First-principles data

When orthorhombic IrRuFeTa (space group No. 47) is calculated with r2SCAN + SOC, the μ_orb of Fe (spins ∥ b) is 0.058 μ_B.
We ran r2SCAN + SOC on trigonal V2CoBaO8 (space group No. 147) and found that its cobalt orbital moment m_orb for S ∥ c is 0.015 μ_B and its orbital magnetic moment of cobalt with spins along the a axis is 0.049 μ_B.
We ran r2SCAN + SOC on rhombohedral VNaK2F6 (space group No. 166) and found that its vanadium orbital moment m_orb for S ∥ c is -0.024 μ_B and its orbital magnetic moment of vanadium with spins along the a axis is -0.039 μ_B.
We ran r2SCAN + SOC on rhombohedral MnHgTe2 (space group No. 160) and found that its manganese orbital moment m_orb for S ∥ c is 0.055 μ_B and its orbital magnetic moment of manganese with spins along the a axis is 0.048 μ_B.
We ran r2SCAN + SOC on rhombohedral Ni15Co2Y2 (space group No. 166) and found that its cobalt orbital moment m_orb for S ∥ c is 0.075 μ_B and its orbital magnetic moment of cobalt with spins along the a axis is 0.078 μ_B.
We ran r2SCAN + SOC on Hf8Ti2FeSb5 (space group I422) and found that its hafnium orbital moment m_orb for S ∥ c is 0.003 μ_B, its iron orbital moment m_orb for S ∥ c is 0.071 μ_B and its orbital magnetic moment of iron with spins along the a axis is 0.083 μ_B.
We ran r2SCAN + SOC on rhombohedral CrCdF6 (space group No. 148) and found that its chromium orbital moment m_orb for S ∥ c is -0.024 μ_B and its orbital magnetic moment of chromium with spins along the a axis is -0.046 μ_B.
We ran r2SCAN + SOC on hexagonal GaFeTa (space group No. 189) and found that its tantalum orbital moment m_orb for S ∥ c is -0.015 μ_B and its Ta orbital moment for magnetization along [1 −1 0] is -0.007 μ_B.
We ran r2SCAN + SOC on NbFePt6 (space group P4/mmm) and found that its orbital magnetic moment of niobium with spins along the a axis is 0.001 μ_B.
We ran r2SCAN + SOC on rhombohedral Co3FeZr2 (space group No. 166) and found that its cobalt orbital moment m_orb for S ∥ c is 0.084 μ_B, its orbital magnetic moment of iron with spins along the a axis is 0.046 μ_B and its orbital magnetic moment of cobalt with spins along the a axis is 0.081 μ_B.
We ran r2SCAN + SOC on trigonal VSnTlI6 (space group No. 149) and found that its vanadium orbital moment m_orb for S ∥ c is -0.041 μ_B and its V orbital moment for magnetization along [1 −1 0] is -0.033 μ_B.
We ran r2SCAN + SOC on ScFe3B2 (space group P6/mmm) and found that its scandium orbital moment m_orb for S ∥ c is -0.006 μ_B, its iron orbital moment m_orb for S ∥ c is 0.046 μ_B and its orbital magnetic moment of iron with spins along the a axis is 0.048 μ_B.
When tetragonal Ni4Fe5 (space group No. 139) is calculated with r2SCAN + SOC, the nickel orbital moment m_orb for S ∥ c is 0.057 μ_B and the orbital magnetic moment of nickel with spins along the a axis is 0.049 μ_B.
When cubic SnCo6La12 (space group No. 204) is calculated with r2SCAN + SOC, the cobalt orbital moment m_orb for S ∥ c is 0.038 μ_B, the orbital magnetic moment of lanthanum with spins along the a axis is -0.003 μ_B and the orbital magnetic moment of cobalt with spins along the a axis is 0.040 μ_B.
When cubic RhCo4Zr (space group No. 216) is calculated with r2SCAN + SOC, the orbital magnetic moment of zirconium with spins along the a axis is -0.014 μ_B, the orbital magnetic moment of cobalt with spins along the a axis is 0.070 μ_B and the orbital magnetic moment of rhodium with spins along the a axis is 0.050 μ_B.
We ran r2SCAN + SOC on tetragonal TiMgSc2 (space group No. 123) and found that its titanium orbital moment m_orb for S ∥ c is -0.010 μ_B and its orbital magnetic moment of titanium with spins along the a axis is -0.013 μ_B.
When tetragonal PtRuNi6 (space group No. 123) is calculated with r2SCAN + SOC, the platinum orbital moment m_orb for S ∥ c is 0.127 μ_B and the orbital magnetic moment of platinum with spins along the a axis is 0.127 μ_B.
When monoclinic Pd2Ni5Co2 (space group No. 12) is calculated with r2SCAN + SOC, the μ_orb of Co (spins ∥ b) is 0.079 μ_B.
We ran r2SCAN + SOC on VMnRuZn (space group F-43m) and found that its orbital magnetic moment of vanadium with spins along the a axis is -0.015 μ_B, its orbital magnetic moment of manganese with spins along the a axis is 0.022 μ_B and its orbital magnetic moment of ruthenium with spins along the a axis is 0.023 μ_B.
When rhombohedral Ni9Sc2Ca (space group No. 166) is calculated with r2SCAN + SOC, the scandium orbital moment m_orb for S ∥ c is -0.002 μ_B and the orbital magnetic moment of scandium with spins along the a axis is -0.003 μ_B.
When cubic GaNiCoNb (space group No. 216) is calculated with r2SCAN + SOC, the Co orbital moment for magnetization along [1 −1 −1] is 0.046 μ_B, the Ni orbital moment for magnetization along [1 −1 −1] is 0.009 μ_B, the Co orbital moment for magnetization along [110] is 0.051 μ_B and the Ni orbital moment for magnetization along [110] is 0.005 μ_B.
When Hf2Co3Ir (space group R-3m) is calculated with r2SCAN + SOC, the cobalt orbital moment m_orb for S ∥ c is 0.077 μ_B and the orbital magnetic moment of cobalt with spins along the a axis is 0.100 μ_B.
We ran r2SCAN + SOC on tetragonal FeMgAs (space group No. 129) and found that its iron orbital moment m_orb for S ∥ c is 0.058 μ_B and its orbital magnetic moment of iron with spins along the a axis is 0.050 μ_B.
We ran r2SCAN + SOC on cubic Cr4Mn3AcO12 (space group No. 204) and found that its orbital magnetic moment of manganese with spins along the a axis is -0.010 μ_B and its orbital magnetic moment of chromium with spins along the a axis is -0.023 μ_B.
When tetragonal NiCoSc2 (space group No. 123) is calculated with r2SCAN + SOC, the cobalt orbital moment m_orb for S ∥ c is 0.043 μ_B, the nickel orbital moment m_orb for S ∥ c is 0.026 μ_B, the orbital magnetic moment of cobalt with spins along the a axis is 0.042 μ_B and the orbital magnetic moment of nickel with spins along the a axis is 0.020 μ_B.
When Hf3Co2Zn (space group P4/mmm) is calculated with r2SCAN + SOC, the cobalt orbital moment m_orb for S ∥ c is 0.071 μ_B and the orbital magnetic moment of cobalt with spins along the a axis is 0.069 μ_B.
We ran r2SCAN + SOC on orthorhombic SnCr2TeO8 (space group No. 65) and found that its chromium orbital moment m_orb for S ∥ c is -0.030 μ_B.
When cubic AlRuMnSc (space group No. 216) is calculated with r2SCAN + SOC, the Sc orbital moment for magnetization along [1 −1 1] is 0.000 μ_B and the Sc orbital moment for magnetization along [110] is -0.002 μ_B.